Simulation summary

Zn on Si's site next to interstitial Si in diamond cubic Si (Fd-3m) was studied in HSE06 (remark: Zn_Si–Si_i(+2) has rearranged away from the named sites), where its pair binding energy (isolated defects minus complex) for Zn_Si^{×} + Si_i^{••} ⇌ (Zn_Si–Si_i)^{••} equals 3.63 eV.

Ca on Y's site next to a vacancy of Y in cubic Y2O3 (Ia-3) was studied in r2SCAN (remark: the host may rearrange around Ca_Y–v_Y(0); the host may rearrange around v_Y(+1)), where its pair binding energy (isolated defects minus complex) for Ca_Y′ + V_Y^{•} ⇌ (Ca_Y–V_Y)^{×} equals 0.35 eV.

Within r2SCAN, the B–vacancy complex (BN–VN) in h-BN (remark: B_N–v_N(-2) has rearranged away from the named sites) is found to have a pair binding energy (isolated defects minus complex) for B_N′ + V_N′ ⇌ (B_N–V_N)′′ of 1.01 eV.

The Al–Si complex (AlHf–SiHf) in ordered Hf0.5Zr0.5O2 (Pc) (ordered alloy structure) was studied in r2SCAN (remark: some electrons of Al_Hf–Si_Hf(-3) may be the host's own; some electrons of Si_Hf(-2) may be the host's own), where its pair binding energy (isolated defects minus complex) for Al_Hf′ + Si_Hf′′ ⇌ (Al_Hf–Si_Hf)′′′ equals 0.50 eV.

Within HSE06, the Mn–Si complex (MnGa–SiGa) in wurtzite GaN is found to have a pair binding energy (isolated defects minus complex) for Mn_Ga^{•} + Si_Ga^{•} ⇌ (Mn_Ga–Si_Ga)^{••} of -0.26 eV, a pair binding energy (isolated defects minus complex) for Mn_Ga^{×} + Si_Ga^{•} ⇌ (Mn_Ga–Si_Ga)^{•} of 0.18 eV and a pair binding energy (isolated defects minus complex) for Mn_Ga′ + Si_Ga^{•} ⇌ (Mn_Ga–Si_Ga)^{×} of 0.59 eV.

The Ge–vacancy complex (GeZr–VZr) in monoclinic ZrO2 (P2_1/c) was studied in HSE06 (remark: the host may rearrange around Ge_Zr–v_Zr(0); the host may rearrange around v_Zr(0); v_Zr can rearrange into a lower defect), where its pair binding energy (isolated defects minus complex) for Fermi level at the host's own trapped hole's level equals 0.34 eV and its pair binding energy (isolated defects minus complex) for neutral pair from neutral constituents equals 0.75 eV.

The C–H complex (C_O–H_i) in monoclinic Ga2O3 was studied in PBE0 (remark: C_O–H_i(+5) may not be converged; the host may rearrange around C_O–H_i(+5)), where its pair binding energy (isolated defects minus complex) for C_O^{••••} + H_i^{•} ⇌ (C_O–H_i)^{•••••} equals -1.36 eV.

Within HSE06, the Hf–Hf complex (HfAl–HfAl) in theta-Al2O3 is found to have a pair binding energy (isolated defects minus complex) for E_F at the VBM of -0.40 eV, a pair binding energy (isolated defects minus complex) for E_F at midgap of -0.40 eV and a pair binding energy (isolated defects minus complex) for neutral pair from neutral constituents of 0.95 eV.

C on O's site next to Mg on Si's site in α-quartz SiO2 (P3221) was studied in PBE0 (remark: C_O–Mg_Si(-4) may not be converged), where its pair binding energy (isolated defects minus complex) for C_O′′ + Mg_Si′′ ⇌ (C_O–Mg_Si)′′′′ equals -3.93 eV.

The Hf–Mg complex (HfSi–MgSi) in beta-Si3N4 was studied in HSE06, where its pair binding energy (isolated defects minus complex) for Hf_Si^{×} + Mg_Si^{×} ⇌ (Hf_Si–Mg_Si)^{×} equals 0.47 eV, its pair binding energy (isolated defects minus complex) for Hf_Si^{×} + Mg_Si′ ⇌ (Hf_Si–Mg_Si)′ equals 0.20 eV and its pair binding energy (isolated defects minus complex) for Hf_Si^{×} + Mg_Si′′ ⇌ (Hf_Si–Mg_Si)′′ equals 0.05 eV.

Within HSE06, Ba on Hf's site next to Mg on Hf's site in monoclinic HfO2 (P21/c) (remark: the host may rearrange around Ba_Hf–Mg_Hf(-2); the host may rearrange around Ba_Hf(0)) is found to have a pair binding energy (isolated defects minus complex) for Ba_Hf^{×} + Mg_Hf′′ ⇌ (Ba_Hf–Mg_Hf)′′ of 1.84 eV.

The Mg–Mg complex (MgSi–MgSi) in 4H-SiC was studied in HSE06 (remark: Mg_Si–Mg_Si(-4) may not be converged; Mg_Si–Mg_Si can rearrange into a lower defect), where its pair binding energy (isolated defects minus complex) for Mg_Si′′ + Mg_Si′′ ⇌ (Mg_Si–Mg_Si)′′′′ equals -1.96 eV.

Mg on In's site next to Sn on In's site in zinc-blende InP (F-43m) was studied in HSE06, where its pair binding energy (isolated defects minus complex) for Mg_In′ + Sn_In^{•} ⇌ (Mg_In–Sn_In)^{×} equals 0.30 eV.

The N–vacancy complex (NO–VAl) in rhombohedral perovskite LaAlO3 was studied in HSE06 (remark: the host may rearrange around N_O–v_Al(+4); the host may rearrange around v_Al(+1)), where its pair binding energy (isolated defects minus complex) for N_O^{•••} + V_Al^{•} ⇌ (N_O–V_Al)^{••••} equals 7.17 eV.

The Li–Li complex (LiAl–LiAl) in wurtzite AlN was studied in HSE06 (remark: the host may rearrange around Li_Al–Li_Al(0); Li_Al–Li_Al can rearrange into a lower defect), where its pair binding energy (isolated defects minus complex) for E_F at the VBM equals 0.06 eV and its pair binding energy (isolated defects minus complex) for neutral pair from neutral constituents equals 1.01 eV.

Within PBE0, the Si–Si complex (SiSc–SiSc) in bixbyite Sc2O3 is found to have a pair binding energy (isolated defects minus complex) for Si_Sc^{•} + Si_Sc^{•} ⇌ (Si_Sc–Si_Sc)^{••} of 0.24 eV, a pair binding energy (isolated defects minus complex) for Si_Sc′ + Si_Sc^{•} ⇌ (Si_Sc–Si_Sc)^{×} of 0.58 eV and a pair binding energy (isolated defects minus complex) for Si_Sc′ + Si_Sc′ ⇌ (Si_Sc–Si_Sc)′′ of 0.54 eV.